Computed values

TiNiSi (F-43m), +2.4% uniaxial strain along [001] by LDA (remark: doubtful) => σ_uniaxial (tensile > 0) 5.423 GPa